DFT results

Crystal; Space group; Method; Result; experiment
CdSr2As2; Cmc21; r2SCAN and r2SCAN+rVV10; "largest component of the Pockels tensor 1.01 pm/V; maximum electro-optic figure of merit n³r 26.0 pm/V; maximum electro-optic figure of merit n³r/ε (ε along the field) 1.68 pm/V"; -
K2SrCdSb2; Pmc21; r2SCAN and r2SCAN+rVV10; "largest component of the Pockels tensor 3.05 pm/V; maximum electro-optic figure of merit n³r 60.0 pm/V; maximum electro-optic figure of merit n³r/ε (ε along the field) 4.23 pm/V"; -
MgCd2ZnSe4; I-4; r2SCAN and r2SCAN+rVV10; "largest component of the Pockels tensor 3.11 pm/V; maximum electro-optic figure of merit n³r 43.1 pm/V; maximum electro-optic figure of merit n³r/ε (ε along the field) 4.90 pm/V"; -
In4SnS8 (stannum indium sulfide); R3m; r2SCAN meta-GGA; "largest component of the Pockels tensor 4.59 pm/V; maximum electro-optic figure of merit n³r 78.9 pm/V; maximum electro-optic figure of merit n³r/ε (ε along the field) 5.90 pm/V"; -
beta-AlCaNaF6; -; r2SCAN meta-GGA; "largest component of the Pockels tensor 1.19 pm/V; maximum electro-optic figure of merit n³r 3.16 pm/V; maximum electro-optic figure of merit n³r/ε (ε along the field) 0.57 pm/V"; -
AgHoTe2; P-421m; r2SCAN and r2SCAN+rVV10; "largest component of the Pockels tensor 1.17 pm/V; maximum electro-optic figure of merit n³r 35.8 pm/V; maximum electro-optic figure of merit n³r/ε (ε along the field) 1.98 pm/V"; -
GaBiS3; Ama2; r2SCAN and r2SCAN+rVV10; "largest component of the Pockels tensor 3.68 pm/V; maximum electro-optic figure of merit n³r 51.6 pm/V; maximum electro-optic figure of merit n³r/ε (ε along the field) 5.97 pm/V"; -
InP (indium(III) phosphide); -; r2SCAN and r2SCAN+rVV10; "largest component of the Pockels tensor 2.79 pm/V; maximum electro-optic figure of merit n³r 83.4 pm/V; maximum electro-optic figure of merit n³r/ε (ε along the field) 6.67 pm/V; RI 3.102"; refractive index 3.549 (at 619.9 nm, spectroscopic ellipsometry)
ZnO (zinc(II) oxide); P63mc; r2SCAN meta-GGA; "largest component of the Pockels tensor 4.28 pm/V; maximum electro-optic figure of merit n³r 40.5 pm/V; maximum electro-optic figure of merit n³r/ε (ε along the field) 4.33 pm/V"; -